Computed values

## Xe (space group Fm-3m), started as R-3m
HSE06+BSE results
E_B of the lowest-lying direct exciton: 1.591 eV
lowest bright exciton energy: 5.791 eV
refractive index n at 589 nm with electron-hole interaction: 1.600
lab value: Xe (fcc, Fm-3m): exciton binding energy = 1.02 eV (Wannier series Rydberg from n>1 states; n=1 exciton deviates, exciton series spectra); Xe (solid, Fm-3m): refractive index = 1.443 (at 546.1 nm, solid at the triple point)

## Si3GeO8 (space group P1)
HSE06+BSE results
E_B of the lowest-lying direct exciton: 1.607 eV
lowest bright exciton energy: 5.782 eV
refractive index n at 589 nm with electron-hole interaction: 1.577